First-principles data

rocksalt strontium sulphide / DFT (LDA) / calculated direct gap Eg,dir: 2.603 eV [experiment: smallest direct gap = 4.83 eV (NaCl structure, 2 K, at X)]